DFT results

Hg5S4Se (I-4m2), (100) face, 8.4 Å film / DFT-PBEsol / surface ionization energy 5.44 eV
wurtzite cadmium telluride, (10-10) face, 15.9 Å film / r2SCAN+D4 / surface ionization energy 5.54 eV; vs observed: CdTe (phase not stated): surface ionisation energy = 5.78 eV (p-type, quoted as hole affinity)
MoCoSi (F-43m), (110) face, 7.8 Å film / DFT-PBEsol / surface ionization energy 4.83 eV
rhombohedral germanium monotelluride, (11-20) face, 12.5 Å film / optB88-vdW / surface ionization energy 4.68 eV